Nb$_{x}$Sc$_{1-x}$B$_{2}$ (x = 0.5) (P6/mmm, #191), random solid solution / r2SCAN meta-GGA / mixing energy -120.2 meV atom⁻¹ / interaction parameter Ω -1.442 eV per shared site / density 5.29 g/cm^3 / V/V$_{Vegard}$ − 1 -1.7 %
Sc$_{1.5}$Ti$_{1.5}$InN (Pm-3m, #221), random solid solution / r2SCAN meta-GGA / mixing energy 31.7 meV atom⁻¹ / interaction parameter Ω 0.211 eV per shared site / density 5.51 g/cm^3 / V/V$_{Vegard}$ − 1 0.0 %
Zn$_{x}$Cu$_{1-x}$WO$_{4}$ (x = 0.375) (P2/c, #13), random solid solution / r2SCAN meta-GGA (remark: The cell didn't keep the structure that is given, since it was strained by 5%, so its values are those of a distorted form) / mixing energy 5.5 meV atom⁻¹ / interaction parameter Ω 0.141 eV per shared site / spin magnetisation per atom 0.00 μ_B/atom / density 7.82 g/cm^3 / V/V$_{Vegard}$ − 1 0.2 %
Sn$_{x}$Mo$_{1-x}$S$_{2}$ (x = 0.857) (P-3m1, #164), random solid solution / r²SCAN+rVV10 / mixing energy 21.7 meV atom⁻¹ / interaction parameter Ω 0.531 eV per shared site / spin magnetisation per atom 0.03 μ_B/atom / density 4.39 g/cm^3 / V/V$_{Vegard}$ − 1 1.7 %